| compound | space group | case | theory | remark | result |
|---|---|---|---|---|---|
| ScMnFe | Imma | (011) surface, ending in half a plane of Fe over Sc | r2SCAN | - | surface energy per unit area 1.91 J/m2 |
| Ba1 Li1 Pt2 Sn2 | P-3m1 | - | r2SCAN | - | distance between the nearest platinum and tin atoms 2.66 Å; distance between the nearest lithium and tin atoms 2.98 Å; distance between the nearest barium and platinum atoms 3.64 Å |
| Mg1 O10 P2 V2 | C2/m | - | r²SCAN+U | - | shear modulus μ 41.4 GPa; modulus of elasticity in tension 105 GPa; Poisson's coefficient ν 0.26; calculated density 3.16 g/cm^3; bulk modulus B 55.8 GPa; universal elastic anisotropy (A<sub>U</sub>) 3.2 |
| InGa6Sn2 | C2/m | - | r2SCAN | - | ρ × λ (worst axis) 20.3 ×10⁻¹⁶ Ω m² |
| Al3 In2 N2 Sb3 | R3m | - | HSE06 | - | calculated bandgap 0.00 eV |
| amorphous SnO2 | - | C on O's site, mean over sites | HSE06 | this method failed its lab check; a learned potential made the glass; only 2 of 6 sites gave a value | ε(2+/+) − E<sub>v</sub> 3.27 eV; E<sub>c</sub> − ε(2+/+) -0.89 eV; ε(+/0) − E<sub>v</sub> 2.33 eV; E<sub>c</sub> − ε(+/0) 0.05 eV; ε(-/2-) − E<sub>v</sub> 3.34 eV; E<sub>c</sub> − ε(-/2-) -1.03 eV |
| O16 Pb1 Se16 Zn31 | C2 | - | r²SCANh | - | V/N 16.6 Å3/atom |
| Al2 O6 W1 | P-31m | electron transport | HSE06 + spin-orbit coupling | - | Seebeck coefficient S at T = 300 K and doping concentration 1e+18 cm⁻³ -726 uV/K; Seebeck coefficient S at T = 300 K and doping concentration 1e+19 cm⁻³ -527 uV/K; Seebeck coefficient S at T = 300 K and doping concentration 1e+20 cm⁻³ -331 uV/K; Seebeck coefficient S at T = 300 K and doping concentration 1e+21 cm⁻³ -150 uV/K |
| C1 Hf2 N3 Ti2 | P4/mmm | neutral N vacancy (next to 4 Hf and 2 Ti), 32-atom cell, chemical potentials of the pure elements | PET-MAD-S 1.6 (machine-learned potential) | - | formation energy E<sub>f</sub> 3.48 eV |
| Mn2 P3 | C2/m | - | r2SCAN | - | elastic stiffness C44 80.5 GPa; elastic stiffness C55 116 GPa; elastic stiffness C66 131 GPa; elastic stiffness C15 41.6 GPa; elastic stiffness C25 -13.1 GPa; elastic stiffness C35 13.9 GPa |
| Ga1 Ni1 O6 Pb2 | R3 | - | CHGNet 0.3.0 (machine-learned potential) | - | elastic stiffness c44 34.69 GPa; Poisson's ratio from the Hill-averaged bulk and shear moduli 0.340; polycrystalline P-wave velocity 3.886 km s⁻¹; v<sub>t</sub> (polycrystal) 1.912 km s⁻¹; θ<sub>D</sub> from the mean sound velocity 276.6 K |
| N2 Ta1 Ti1 V1 Zr1 | Pmm2 | (1+1) SL | PET-OMat-S (machine-learned potential) | - | E<sub>form</sub> -1.15 eV/atom |
| Be1 Cd1 Ge2 P4 | I-4 | - | PBEsol | - | lowest ω<sub>opt</sub>(Γ) (< 0 if imaginary) 88.71 cm-1 |
| Ta2W2VC5 | I4/mmm | (110) surface, 8.7 Å film | PBEsol | - | surface energy per unit area 1.53 J/m2 |
| Pb1 Pt1 Y1 | F-43m | - | PBEsol | - | compression modulus 95 GPa |
| Sr2Bi2O2Te3 | C2/m | at 300 K | r²SCAN+rVV10 | - | median group velocity of heat-carrying phonons along the direction of highest thermal conductivity 1.2 km s⁻¹; median τ of heat-carrying phonons along the κ<sub>max</sub> direction 6.8 ps |
| Sr2ZnBiSb | Cmc21 | - | r²SCAN+rVV10 | - | calculated smallest direct gap including spin–orbit coupling (SOC) 0.31 eV |
| Al1 In2 N3 | P-3m1 | (11-20) slab, 7.9 Å thick film | r2SCAN | - | surface energy per unit area 1.90 J/m2 |
| Fe3Ge | Immm | - | r2SCAN | - | shear modulus μ 48 GPa; modulus of elasticity in tension 130 GPa |
| Cu1 Ni1 P2 Zr4 | Pm | - | r2SCAN | - | magnetization M 0.07 μB/atom |
| Cd6 Fe1 O8 | I4/mmm | - | r²SCAN+U | - | E<sub>form</sub> -1.30 eV/atom |
| Ag2 S3 Se1 Sn1 Zn1 | Cm | neutral Zn vacancy | r²SCAN+rVV10 | - | ΔM<sub>tot</sub> per vacancy 0.00 μB |
| O5 Pb3 Ti1 | P2<sub>1</sub> | - | r2SCAN | - | distance between the nearest titanium and oxygen atoms 1.80 Å; distance between the nearest lead and oxygen atoms 2.20 Å |
| Hf1 In2 Pd3 | Cmmm | - | r2SCAN | - | elastic stiffness C44 48.3 GPa; elastic stiffness C55 48.5 GPa; elastic stiffness C66 32.2 GPa |